{"formula": "TlOBr", "sg": "Pmmn, no. 59", "xc": "r2SCAN + spin-orbit coupling", "spin splitting ΔE_VB [meV]": 0.00, "linear-in-k valence-band spin-splitting parameter [eV Å]": 0.00, "spin splitting of the conduction band [meV]": 0.00, "CB spin-splitting coefficient α [eV Å]": 0.00}
{"formula": "AgCu₂SbS₄", "sg": "I4̄2m, no. 121", "xc": "r2SCANh", "theoretical minimum vertical gap between the valence and conduction bands [eV]": 0.71, "crystal density [g/cc]": 4.84, "energy above the convex hull of competing phases [meV/atom]": 4}
{"formula": "Ca₂ScHfO₆", "sg": "P2₁/c, no. 14", "xc": "r²SCAN", "ρλ product along the least favorable axis [×10⁻¹⁶ Ω m²]": 55.0, "spin polarization of the current [%]": -100}
{"formula": "Y5Sb4Te", "sg": "I4/mmm", "xc": "r2SCAN+rVV10", "Y 4d partial density of states at the Fermi level per eV per Y atom": 0.33, "Sb 5s partial density of states at the Fermi level per eV per Sb atom": 0.001, "Sb 5p partial density of states at the Fermi level per eV per Sb atom": 0.060, "Te 5s partial density of states at the Fermi level per eV per Te atom": 0.003, "Te 5p partial density of states at the Fermi level per eV per Te atom": 0.050}
{"formula": "C₃Si₅", "sg": "R3m, no. 160", "xc": "r²SCAN", "lowest zone-center optical phonon frequency (negative if imaginary) [cm-1]": 121.3}
{"formula": "L12 PtNi₃", "sg": "Pm3̄m, no. 221", "case": "Ni-site Hf, 1 in 24", "xc": "r²SCAN", "electronic DOS in a window of about ±0.4 eV centered on the Fermi energy [states/eV per atom]": 1.099, "spin polarization near E_F [%]": -69.45, "total spin moment m_s of the cell [Bohr magnetons]": 20.08, "max. atomic spin moment m_s [Bohr magnetons]": 0.932}
{"formula": "γ-Ni", "xc": "r²SCAN", "μ_spin(Ni) [Bohr magnetons]": 0.81, "measured": "ordered moment 0.6 μB (fcc, for Ni, 0 K, neutron diffraction)"}
{"formula": "Rh₃IrAl₄", "sg": "P4/mmm, no. 123", "case": "at 5 GPa", "xc": "HSE", "average volume per atom [Å³ per atom]": 12.9}